Computed values

At the hybrid DFT (HSE06) level, Ca2AlRhO6 (space group C2/m) shows a sizes of the largest moments within atomic spheres (Rh) of 0.96 μB and a sizes of the largest moments within atomic spheres (O) of 0.13 μB.